{"formula": "C10H14ClNO3", "sg": "P21", "xc": "r2SCAN+rVV10", "mean electron mass [electron masses]": 20.00}
{"formula": "Rb2LiVO4", "sg": "Cmc21", "case": "at 300 K", "xc": "DFT (r2SCAN)", "cubic forces at classical thermal displacements percent of harmonic": 17}
{"formula": "LiHf2N3", "sg": "Cmcm", "xc": "DFT (r2SCAN)", "energy above hull [meV/atom]": 116, "cohesive energy [eV/atom]": 6.44, "density [g/cm³]": 8.36, "formation energy with spin-orbit coupling [eV/atom]": -1.662}
{"formula": "MoPt2Zn", "sg": "P4/mmm", "xc": "HSE12+SOC", "density of states within about 0.2 eV of the Fermi level [states/eV per atom]": 0.361, "mean Fermi velocity [10⁵ m/s]": 6.386}
{"formula": "Ce2Pa2O7", "sg": "Fd-3m", "xc": "DFT (r2SCAN)", "electrons outside the atoms per formula unit": 0.03}
{"formula": "scheelite-type zirconium germanate", "experiment": "a = 4.871, c = 10.57 Å (scheelite)", "xc": "DFT (r2SCAN)", "lattice constant a [Å]": 4.873, "lattice constant c [Å]": 10.59, "density [g/cm³]": 6.017, "mean distance to the nearest neighbour [Å]": 1.833}
{"formula": "Y2ScZn3", "sg": "P4/mmm", "xc": "DFT (r2SCAN)", "volume [Å³ per atom]": 21.2}
{"formula": "Np(HF2)F4", "sg": "C2/m", "xc": "r2SCAN+rVV10", "hole mass (at 18° from the normal to the bc plane) [m_e]": 22}
{"formula": "HfSnPtSe6", "sg": "R3", "case": "at 4.5 GPa", "xc": "HSE12s", "computed band gap [eV]": 0.74}
{"formula": "Tl2PaPu2S6", "sg": "C2/m", "xc": "r2SCAN+rVV10", "energy above hull [meV/atom]": 63, "cohesive energy [eV/atom]": 4.99, "density [g/cm³]": 6.85, "formation energy with spin-orbit coupling [eV/atom]": -1.549}
{"formula": "CsCrF4", "sg": "P-62m", "xc": "r2SCAN+U", "mean Bader basin volume (Cs) [Å³]": 33.7, "mean Bader basin volume (Cr) [Å³]": 7.5, "mean Bader basin volume (F) [Å³]": 14.8}
{"formula": "WGe5C6", "sg": "C222", "case": "at 12 GPa", "xc": "DFT (PBEsol)", "remark": "without LO-TO splitting", "top optical phonon [cm⁻¹]": 806}
{"formula": "CuAl3P2Se2", "sg": "P-4m2", "xc": "derived from HSE06, and from the study of doping limits (r2SCAN, against HSE06's band edges)", "span between the two doping limits [eV]": 0.90}
{"formula": "Hf2Co3Si", "sg": "P63/mmc", "xc": "DFT (r2SCAN)", "quadrupole coupling size (Co) [MHz]": 15.0, "highest NQR line (Co) [MHz]": 2.94, "field gradient Vzz (Si) [×10²¹ V/m²]": -1.81, "field gradient's asymmetry (Si)": 0.00}
{"formula": "Cu2CdGeTeS3", "sg": "Cm", "case": "S vacancy, site 2a at 0.88 0 0.73, in the growth that favours it most", "xc": "r2SCAN with HSE06 band edges", "remark": "further charges may be stable", "formation energy with Fermi level in mid gap [eV]": 1.02}
{"formula": "Cs2HoLuS4", "sg": "P-3m1", "xc": "hybrid DFT (HSE06)", "remark": "4f levels left out", "computed least direct gap [eV]": 3.81}
{"formula": "LaNiGe2", "sg": "Cmcm", "xc": "HSEsol", "volume [Å³ per atom]": 18.6}
{"formula": "amorphous Ge31Ga9Se33Te27", "xc": "r2SCAN with HSE06's shift", "remark": "a learned potential made the glass; this method failed a lab check: Tauc gap, between like materials", "computed Tauc gap [eV]": 0.726}
{"formula": "La3GaSn6", "sg": "Cmmm", "xc": "DFT (r2SCAN)", "bulk modulus [GPa]": 55}
{"formula": "Zr4SiC2P", "sg": "P-6m2", "xc": "DFT (r2SCAN)", "shear modulus [GPa]": 112, "Young's modulus [GPa]": 275, "Poisson ratio": 0.22, "density [g/cm³]": 5.79, "hydrostatic bulk modulus [GPa]": 166, "universal anisotropy index": 0.08}
{"formula": "V2Rh5Pt5", "sg": "C2/m", "xc": "DFT (r2SCAN)", "resistivity times mean free path along worst axis [×10⁻¹⁶ Ω m²]": 16.5}
{"formula": "CaMnGe2O7", "sg": "C2", "case": "Cl incorporated on the O sublattice (site 2 of 4), 1 out of 21", "xc": "BEEF-vdW", "computed widest gap near the Fermi level [eV]": 0.620, "computed gap between filled and empty levels [eV]": 0.620}
{"formula": "Co3S8", "sg": "R-3", "xc": "DFT (r2SCAN)", "shear modulus [GPa]": 66.7, "Young's modulus [GPa]": 164, "Poisson ratio": 0.23, "density [g/cm³]": 4.36, "hydrostatic bulk modulus [GPa]": 101, "universal anisotropy index": 0.14}
{"formula": "LuAlO3 (LuAP)", "sg": "Pnma", "experiment": "thermal conductivity 11 W/(m K) (perovskite, single crystal, undoped, approximate literature average)", "xc": "hybrid DFT (HSE06)", "lattice thermal conductivity along a at 300 K by the Boltzmann equation in HSE06 [W/(m K)]": 9.79, "lattice thermal conductivity along b at 300 K by the Boltzmann equation in HSE06 [W/(m K)]": 11.06, "lattice thermal conductivity along c at 300 K by the Boltzmann equation in HSE06 [W/(m K)]": 10.97, "free path beyond which half of the heat is carried at 300 K by the Boltzmann equation in HSE06 [nm]": 84.9, "mean lattice thermal conductivity with one isotope of each element at 300 K by the Boltzmann equation in HSE06 [W/(m K)]": 10.64, "share of the heat-carrying phonons' scattering that is by four-phonon collisions at 300 K by the Boltzmann equation in HSE06 [%]": 6.2}
{"formula": "Mg5Ag", "sg": "Cm", "xc": "DFT (r2SCAN)", "states at the Fermi level per eV per atom of its element (Ag 4d)": 0.023}
{"formula": "Y3ONS2", "sg": "C2/m", "case": "at T = 600 K", "xc": "DFT (r2SCAN)", "median speed (heat carriers along the worst direction) [km/s]": 2.1, "median lifetime (heat carriers along the worst direction) [ps]": 10}
{"formula": "DyNiPtO4", "sg": "P4/mmm", "xc": "r2SCAN+U", "volume [Å³ per atom]": 12.7}
{"formula": "Sc2Fe2In", "sg": "C2/m", "xc": "DFT (r2SCAN)", "density [g/cm³]": 5.95}
{"formula": "Ni7GaSb2As2", "sg": "I4/mmm", "xc": "DFT (r2SCAN)", "states at the Fermi level per eV per atom of its element (Ni 3d)": 0.31, "states at the Fermi level per eV per atom of its element (Ga 4s)": 0.050, "states at the Fermi level per eV per atom of its element (Ga 4p)": 0.099, "states at the Fermi level per eV per atom of its element (Sb 5s)": 0.070, "states at the Fermi level per eV per atom of its element (Sb 5p)": 0.34, "states at the Fermi level per eV per atom of its element (As 4s)": 0.011}
{"formula": "CaRhPdAl5", "sg": "Imm2", "xc": "DFT (r2SCAN)", "permittivity at 633 nm (ε1)": -7.2, "permittivity at 633 nm (ε2)": 15}
{"formula": "orthorhombic InGaN2(010) [wurtzite (10-10)] on a tetragonal Tb2O2Te(101) substrate", "xc": "r2SCAN+rVV10", "work of separation [J/m²]": 1.36, "shortest distance across [Å]": 2.17, "interface dipole [eV]": 1.39}
{"formula": "La8Ge5P", "sg": "I-4", "xc": "DFT (r2SCAN)", "energy of formation [eV per atom]": -1.06}